DFT results

r²SCAN gives La2MnIr4Ge3 [P-4m2] a shear modulus of 48.9 GPa, a Young's modulus of 133 GPa, a Poisson ratio of 0.36, a density of 11.7 g/cm³, a hydrostatic bulk modulus of 154 GPa and a universal anisotropy index of 0.25.
r²SCAN predicts that MgAuZn [P-62m] has an energy of formation of -0.41 eV/atom.
r²SCAN predicts that AgZnF6 [P-31c] has a highest phonon frequency of 586 cm-1, a mean phonon frequency of 261 cm-1, a Debye temperature of the mean phonon frequency of 500 K, a widest phonon gap of 26 cm-1, a zero point energy of 48.5 meV/atom and an isochoric specific heat at 298 K of 0.596 J/(g K).
r²SCAN predicts that Rb6TeSe5 [P31m] has a volume of 40.9 Å³/atom.